{"compound": "Pb2ScTaO6", "space_group": "R3", "method": "r²SCAN+rVV10", "M_tot per f.u. [μB]": 0.00}